Computed values

r²SCAN+SOC run on α-Sn2P2O7, electrons as charge carriers finished: highest power factor over relaxation time (300 K) = 8.6 ×10¹⁰ W/(m K² s), highest power factor over relaxation time (600 K) = 24 ×10¹⁰ W/(m K² s), highest power factor over relaxation time (900 K) = 36 ×10¹⁰ W/(m K² s)
r²SCAN+SOC run on monoclinic BaB2S4 [Cc, No. 9], electrons as charge carriers finished: highest power factor over relaxation time (300 K) = 7.8 ×10¹⁰ W/(m K² s), highest power factor over relaxation time (600 K) = 15 ×10¹⁰ W/(m K² s), highest power factor over relaxation time (900 K) = 20 ×10¹⁰ W/(m K² s)
r²SCAN+SOC run on half-Heusler HoPtBi, electrons as charge carriers (remark: The undoped crystal's own electrons and holes change the coefficient by 10 μV/K or more up to 10¹⁹ per cm³ at 300 K, up to 10²⁰ at 600 K and up to 10²⁰ at 900 K, and the second set's often at heavier doping and lower temperature too. Those values hang on the overlap, and on giving electrons and holes the same relaxation time. In the DFT code and without spin-orbit coupling, HSE06 gives these bands no gap) finished: highest power factor over relaxation time (with a coefficient of at least 100 microvolt per K, 600 K) = 20 ×10¹⁰ W/(m K² s), highest power factor over relaxation time (with a coefficient of at least 100 microvolt per K, 900 K) = 62 ×10¹⁰ W/(m K² s)
r²SCAN+SOC run on CuAuSe4 [P21/m], holes (remark: The undoped crystal's own electrons and holes change the coefficient by 10 μV/K or more up to 10¹⁹ per cm³ at 300 K, up to 10²⁰ at 600 K and up to 10²⁰ at 900 K, and the second set's often at heavier doping and lower temperature too. Those values, of which some even have their sign reversed, hang on the gap, and on giving electrons and holes the same relaxation time. r2SCAN usually makes a gap too narrow. HSE06 gives these bands a gap of 0.52 eV) finished: highest power factor over relaxation time (900 K) = 28 ×10¹⁰ W/(m K² s)